Calculated properties

Formula & Space group & Theory & Remark & Result \\
\hline
cubic InNi4Nd & F-43m & DFT (PBEsol) & - & cell volume V (24 atoms) 341.8 Å³ \\
rhombohedral Dy15AsO24 & R3 & r2SCAN meta-GGA & - & volume of the conventional unit cell (hexagonal axes, 120 atoms) 1784 Å³ \\
Sn6Se2TeS3 & C2 & HSE06 hybrid DFT & doubtful: the cells may differ in a second way, such as a distortion that only some of them made, so their differences needn't come from the stated change & cell volume V (Z = 2) 657.0 Å³ \\
NiSe2 & C2/m & PET-OMat-S (machine-learned potential) & - & volume of the unit cell 325.9 Å³; number of atoms in the cell 18; volume per atom 18.10 Å³ \\
triclinic PdZr2S6 & P-1 & DFT (PBEsol) & - & volume of the conventional unit cell 178.5 Å³; number of atoms in the cell 9; volume per atom 19.84 Å³ \\
Mg4SSe3 & Pm-3m & vdW-DF2 & - & unit cell volume 169.2 Å³; number of formula units Z 1 \\
orthorhombic Ga3InPSb3 & Pmm2 & r2SCAN meta-GGA & - & volume of the unit cell 223.1 Å³; number of formula units Z 1 \\
tetragonal Ga2CoSe4 & I-4 & r2SCAN meta-GGA & - & cell volume V (14 atoms) 334.7 Å³; volume per atom 23.91 Å³ \\
orthorhombic MoW2NbSe8 & Imm2 & GFN1-xTB (tight binding) & - & unit-cell volume 447.9 Å³; number of atoms in the cell 24; volume per atom 18.66 Å³ \\
tetragonal Rh2Ba7O11 & I4/mmm & r2SCAN meta-GGA & - & cell volume V 684.4 Å³; number of atoms in the cell 40; volume per atom 17.11 Å³ \\
Pb4HgS5 & C2/m & r2SCAN+rVV10 & - & unit cell volume 519.4 Å³; number of atoms in the cell 20 \\
hexagonal ZrSc4N2 & P63/mmc & r2SCAN meta-GGA & - & unit cell volume (14 atoms) 239.3 Å³ \\